First-principles data

| formula | space group | theory | r2SCAN-BTE κl ∥ a at 300 K [W/(m·K)] | lattice thermal cond. κ_latt ∥ b (T = 300 K, r2SCAN, Boltzmann eq.) [W/(m·K)] | c-axis lattice thermal conductivity at 300 K from the Boltzmann transport equation with r2SCAN [W/(m·K)] | Λ50 at 300 K (phonon BTE, r2SCAN) [nm] | average lattice thermal conductivity κL at 300 K without isotope scattering (Boltzmann transport equation, r2SCAN) [W/(m·K)] | proportion of heat-carrying phonon scattering due to four-phonon interactions in an r2SCAN BTE calculation at 300 K [%] |
|---|---|---|---|---|---|---|---|---|
| Al2SeO6 | P321 | DFT-r2SCAN | 17.72 | 17.72 | 19.28 | 67.4 | 18.63 | 1.4 |